First-principles data

compound; space group; theory; conventional cell volume [Å³]; number of atoms in the cell
LaRuP; P4/nmm, no. 129; r²SCAN; 134.6; 6